We ran GGA-PBEsol on the (110) ScTaRuFe surface (space group F4̄3m) (6.6 Å film) and found that its net spin moment is 0.2 μB/atom. We ran M11 on In2BP3 (space group I-4m2) (-1% biaxial strain in the (001) plane) and found that its computed smallest direct gap is 5.511 eV. We ran r2SCAN+rVV10 on La₄AsN₂Te₂ (space group C2/m) and found that its computed minimum direct band gap is 0.50 eV and its computed band gap including spin-orbit coupling is 0.38 eV. We ran r²SCAN on the (123̄1) ScTa₂O₆ surface (space group P321) and found that its E_surf is 1.3 J/m^2. When Co2FeS4 (space group Fd-3m) is calculated with r²SCAN, the volume per atom is 15 Å³ per atom. We ran GGA-PBEsol on a S dopant on a Te site in Bi₂O₂Te (space group I4/mmm) (1 in 5) and found that its unit-cell parameter a is 3.941 angstrom, its c-axis lattice parameter is 12.62 angstrom, its average bond length at the dopant site (22 nearest neighbors) is 3.698 angstrom and its volume change per atom is -1.352 %. When Fe₂PtB₂ (space group P4/mbm) is calculated with GGA-PBEsol, the longitudinal sound velocity vl (polycrystalline) is 5.849 km/s, the polycrystalline shear wave velocity is 2.915 km/s and the Debye temperature (elastic) is 459.2 K. When K2B12H12 (space group Fm-3) (at 300 K) is calculated with r²SCAN, the median vg (heat carriers) is 2.3 km/s. When CeVO₃ (space group P2₁/c) is calculated with r2SCAN+U, the rms displacement of O along the a axis at 298 K is 0.078 angstrom, the root-mean-square displacement of oxygen atoms along b at 298 K is 0.078 angstrom and the rms displacement of O along c at 298 K is 0.081 angstrom. We ran r²SCAN on Bi₆O₈F (space group R3̄) and found that its formation enthalpy is -1.3 eV atom⁻¹. We ran r2SCAN+rVV10 on amorphous germanium-tellurium-selenium (18 at.% Ge, 34 at.% Te and 48 at.% Se) (remark: a learned potential made the glass) and found that its mass density ρm is 4.73 g/cm3. We ran r2SCAN + SOC on electrons in CuScW2O8 (space group P-1) (remark: The undoped crystal's own electrons and holes change the coefficient by 10 μV/K or more up to 10¹⁹ per cm³ at 900 K, and the second set's often at heavier doping and lower temperature too. Those values hang on the gap, and on giving electrons and holes the same relaxation time. r2SCAN usually makes a gap too narrow. HSE06 gives these bands a gap of 2.08 eV) and found that its Seebeck coefficient S at T = 900 K and doping concentration 1e+18 cm⁻³ is -466 μV K⁻¹, its Seebeck coefficient S at T = 900 K and doping concentration 1e+19 cm⁻³ is -582 μV K⁻¹, its Seebeck coefficient S at T = 900 K and doping concentration 1e+20 cm⁻³ is -396 μV K⁻¹ and its Seebeck coefficient S at T = 900 K and doping concentration 1e+21 cm⁻³ is -201 μV K⁻¹. When Tl3SeI (space group P63/mmc) is calculated with r2SCAN+rVV10, the computed minimum direct band gap is 1.33 eV and the computed band gap including spin-orbit coupling is 1.10 eV. We ran r²SCAN on TiW₃ (space group Cmcm) and found that its electron-phonon coupling strength λ is 0.523 and its electronic mean free path ℓ at 300 K is 7.226 nm. We ran PBEsol+U on Ag₅F₇ (space group P1̄) (remark: has imaginary modes) and found that its electronic part of the relative permittivity (εel) is 12.7, its refractive index is 3.57, its linear birefringence is 3.381, its sub-gap reflectivity R is 0.316, its electronic polarisability is 32.9 Å³ per formula unit and its max. polar LO freq. is 414 cm-1. We ran r²SCAN on Mn₂Hf₃S₈ (space group C2/m) and found that its Vzz(Mn) is 2.28 ×10²¹ V/m², its asymmetry parameter η of the Mn EFG tensor is 0.03, its absolute value of the nuclear quadrupole coupling constant of manganese is 18.2 MHz and its maximum manganese nuclear quadrupole resonance (NQR) frequency is 5.45 MHz. When KAgCeBr₆ (space group P3̄1c) is calculated with HSE, the computed E_gap is 1.9 eV. We ran r²SCAN on AgCd₂AlS₄ (space group I4̄2m) and found that its mean atoms-in-molecules (AIM) charge on Ag is 0.43 e, its mean atoms-in-molecules (AIM) charge on Cd is 0.95 e, its mean atoms-in-molecules (AIM) charge on Al is 2.35 e and its mean atoms-in-molecules (AIM) charge on S is -1.17 e. We ran r2SCAN + SOC on TlAsClF3 (space group P-1) and found that its valence-band spin splitting is 0.00 meV, its valence-band linear Rashba/Dresselhaus spin-splitting coefficient is 0.00 eV Å, its conduction band spin-splitting energy is 0.00 meV and its k-linear conduction-band spin-splitting coefficient is 0.00 eV Å. We ran r2SCAN with HSE06 band edges on an O dopant on an As site in CaCuAs (space group P6₃/mmc) (in the growth that favours it most) (remark: further charges may be stable) and found that its defect formation energy E^f for a mid-gap Fermi level is 3.80 eV. We ran r2SCAN+rVV10 on C₃H₈NO₆PZn (space group P2₁/c) and found that its mean atoms-in-molecules (AIM) charge on N is -1.14 e, its mean atoms-in-molecules (AIM) charge on H is 0.30 e, its mean atoms-in-molecules (AIM) charge on Zn is 1.39 e, its mean atoms-in-molecules (AIM) charge on C is 0.68 e, its mean atoms-in-molecules (AIM) charge on P is 3.87 e and its mean atoms-in-molecules (AIM) charge on O is -1.42 e. We ran r2SCAN with HSE06 band edges on a B-on-C antisite defect in MgB₂C₂ (space group Cmce) (site 8f at 0 0.08 0.77) (remark: further charges may be stable) and found that its no. of unpaired electrons for defect charge 0 is 1 and its no. of unpaired electrons for defect charge -1 is 0.00. We ran r2SCAN+rVV10 on o-SiP (at 300 K) and found that its percentage ratio of third-order to harmonic forces under classical thermal sampling is 14, its Γ_4ph as a percentage of Γ_total for heat-carrying phonons is 5 and its percent of lattice heat conduction due to interband phonon tunneling is 0.00. When NbVP (space group P6̄2m) is calculated with MACE-MPA-0 (machine-learned potential), the frequency of the lowest Γ-point optical mode (negative values denote imaginary frequencies) is 152.6 cm-1. When NbMoAs₄ (space group Cm) is calculated with r²SCAN (remark: metallic, and in good metals electrons carry most of the heat), the B/G is 1.61, the compressional wave velocity is 5.77 km/s, the S-wave velocity VS is 3.37 km/s, the average sound speed v_avg is 3.73 km/s, the Debye temperature TD is 427 K and the κL,min is 1.0 W/m·K. When HfNb₄C₅ (space group R3̄m) is calculated with GGA-PBEsol, the volume per atom is 11 Å³ per atom. When the Zn₀.₄₃₇₅Mg₀.₅₆₂₅S₀.₅₆₂₅Se₀.₄₃₇₅/AlAs₀.₉₃₇₅Sb₀.₀₆₂₅ interface, strained to GaAs (110) is calculated with HSE06 + SOC (remark: this method failed a lab check: barrier for electrons), the CBM of AlAs₀.₉₃₇₅Sb₀.₀₆₂₅ relative to Zn₀.₄₃₇₅Mg₀.₅₆₂₅S₀.₅₆₂₅Se₀.₄₃₇₅ is -0.029 eV. When LiRhP₂O₇ (space group P2₁) is calculated with r²SCAN, the computed E_gap is 1.9 eV. We ran r2SCAN+U on MgZnMoO4 (space group Imma) (remark: has imaginary modes) and found that its most imaginary phonon frequency is -423 cm-1, its largest phonon frequency in the Brillouin zone is 733 cm-1 and its highest LO phonon frequency at Γ is 733 cm-1. When BaCaP₄O₁₂ (space group P2₁/c) is calculated with r²SCAN, the largest phonon frequency in the Brillouin zone is 1328 cm-1, the highest LO phonon frequency at Γ is 1328 cm-1, the average phonon frequency is 506 cm-1, the first-moment Debye temperature is 971 K, the maximum phonon gap width Δω_max is 124 cm-1 and the vibrational energy at 0 K is 94.2 meV atom⁻¹. We ran HSE on Ca₂PtZn₄Ge₃ (space group P4̄m2) and found that its computed E_gap is 0.0 eV. We ran r2SCAN+U on Ce₅Hf₂O₁₂ (space group C2/m) and found that its occupation n_5d per Ce atom is 1.2, its occupied Ce 5d band center relative to the Fermi level is -4.48 eV, its occupation n_4f per Ce atom is 1.1, its occupied Ce 4f band center relative to the Fermi level is -0.75 eV, its occupation n_5d per Hf atom is 1.7 and its occupied Hf 5d band center relative to the Fermi level is -5.37 eV.